Simulation summary

According to r2SCAN, Ba2Ir2InSn3 (space group #8) has an absorption cross section per unit volume of a small sphere in water from 400 to 700 nm of 20 μm²/μm³ and an absorption cross section per unit volume of a small sphere in water from 700 to 1350 nm of 7.6 μm²/μm³.
According to r2SCAN, HfIr3Ga2 (space group #123) has an absorption cross section per unit volume of a small sphere in water from 400 to 700 nm of 13 μm²/μm³ and an absorption cross section per unit volume of a small sphere in water from 700 to 1350 nm of 8.4 μm²/μm³.
At the r2SCAN level, Mg8PdIn2 (space group #139) shows an absorption cross section per unit volume of a small sphere in water from 400 to 700 nm of 8.1 μm²/μm³ and an absorption cross section per unit volume of a small sphere in water from 700 to 1350 nm of 2.6 μm²/μm³.
According to r2SCAN, Sc2CuZn3 (space group #25) has an absorption cross section per unit volume of a small sphere in water from 400 to 700 nm of 26 μm²/μm³ and an absorption cross section per unit volume of a small sphere in water from 700 to 1350 nm of 5.7 μm²/μm³.
According to r2SCAN, Sc3MgAl12 (space group #123) has an absorption cross section per unit volume of a small sphere in water from 400 to 700 nm of 8.7 μm²/μm³ and an absorption cross section per unit volume of a small sphere in water from 700 to 1350 nm of 4.0 μm²/μm³.
According to r2SCAN, TiRh4Ga3 (space group #123) has an absorption cross section per unit volume of a small sphere in water from 400 to 700 nm of 9.0 μm²/μm³ and an absorption cross section per unit volume of a small sphere in water from 700 to 1350 nm of 5.5 μm²/μm³.
According to r2SCAN, Y4Ni3Zn (space group #25) has an absorption cross section per unit volume of a small sphere in water from 400 to 700 nm of 20 μm²/μm³ and an absorption cross section per unit volume of a small sphere in water from 700 to 1350 nm of 5.5 μm²/μm³.
At the r2SCAN level, LaRu3Ga2 (space group #191) shows an absorption cross section per unit volume of a small sphere in water from 400 to 700 nm of 19 μm²/μm³ and an absorption cross section per unit volume of a small sphere in water from 700 to 1350 nm of 4.3 μm²/μm³.
According to r2SCAN, NdNiP (space group P63/mmc) has an absorption cross section per unit volume of a small sphere in water from 400 to 700 nm of 19 μm²/μm³ and an absorption cross section per unit volume of a small sphere in water from 700 to 1350 nm of 7.4 μm²/μm³.
At the r2SCAN level, CaLa2YIr (space group #123) shows an absorption cross section per unit volume of a small sphere in water from 400 to 700 nm of 24 μm²/μm³ and an absorption cross section per unit volume of a small sphere in water from 700 to 1350 nm of 6.7 μm²/μm³.
At the r2SCAN+rVV10 level, KMo3S3 (space group #176) shows an absorption cross section per unit volume of a small sphere in water from 400 to 700 nm of 4.9 μm²/μm³ and an absorption cross section per unit volume of a small sphere in water from 700 to 1350 nm of 0.95 μm²/μm³.
At the r2SCAN level, Y2NiGa8 (space group #123) shows an absorption cross section per unit volume of a small sphere in water from 400 to 700 nm of 11 μm²/μm³ and an absorption cross section per unit volume of a small sphere in water from 700 to 1350 nm of 4.0 μm²/μm³.
According to r2SCAN, Mg2Pt4In3 (space group Cmce) has an absorption cross section per unit volume of a small sphere in water from 400 to 700 nm of 23 μm²/μm³ and an absorption cross section per unit volume of a small sphere in water from 700 to 1350 nm of 4.0 μm²/μm³.
At the r2SCAN level, Rh (rhodium metal) (space group #63) shows an absorption cross section per unit volume of a small sphere in water from 400 to 700 nm of 6.1 μm²/μm³ and an absorption cross section per unit volume of a small sphere in water from 700 to 1350 nm of 1.7 μm²/μm³.
At the r2SCAN level, TbAg2In (space group Fm-3m) shows an absorption cross section per unit volume of a small sphere in water from 400 to 700 nm of 18 μm²/μm³ and an absorption cross section per unit volume of a small sphere in water from 700 to 1350 nm of 6.4 μm²/μm³.
According to r2SCAN, LaTiSi3 (space group #194) has an absorption cross section per unit volume of a small sphere in water from 400 to 700 nm of 11 μm²/μm³ and an absorption cross section per unit volume of a small sphere in water from 700 to 1350 nm of 5.0 μm²/μm³.
According to r2SCAN, Ca5ZnIn4 (space group #123) has an absorption cross section per unit volume of a small sphere in water from 400 to 700 nm of 25 μm²/μm³ and an absorption cross section per unit volume of a small sphere in water from 700 to 1350 nm of 6.3 μm²/μm³.
According to r2SCAN, Zr2IrPt (space group Amm2) has an absorption cross section per unit volume of a small sphere in water from 400 to 700 nm of 12 μm²/μm³ and an absorption cross section per unit volume of a small sphere in water from 700 to 1350 nm of 5.6 μm²/μm³.
According to r2SCAN, UAuGe (space group #194) has an absorption cross section per unit volume of a small sphere in water from 400 to 700 nm of 16 μm²/μm³ and an absorption cross section per unit volume of a small sphere in water from 700 to 1350 nm of 4.7 μm²/μm³.
At the r2SCAN level, Sc4Ir2ZnGa (space group #166) shows an absorption cross section per unit volume of a small sphere in water from 400 to 700 nm of 16 μm²/μm³ and an absorption cross section per unit volume of a small sphere in water from 700 to 1350 nm of 7.4 μm²/μm³.
According to r2SCAN, cubic perovskite CaNiH3 has an absorption cross section per unit volume of a small sphere in water from 400 to 700 nm of 24 μm²/μm³ and an absorption cross section per unit volume of a small sphere in water from 700 to 1350 nm of 30 μm²/μm³.
At the r2SCAN level, Mg15Ag (space group #187) shows an absorption cross section per unit volume of a small sphere in water from 400 to 700 nm of 4.5 μm²/μm³ and an absorption cross section per unit volume of a small sphere in water from 700 to 1350 nm of 1.0 μm²/μm³.
According to r2SCAN, BaSr4Zn (space group #123) has an absorption cross section per unit volume of a small sphere in water from 400 to 700 nm of 51 μm²/μm³ and an absorption cross section per unit volume of a small sphere in water from 700 to 1350 nm of 8.5 μm²/μm³.
At the r2SCAN level, YPdAu2 (space group Fmmm) shows an absorption cross section per unit volume of a small sphere in water from 400 to 700 nm of 17 μm²/μm³ and an absorption cross section per unit volume of a small sphere in water from 700 to 1350 nm of 5.7 μm²/μm³.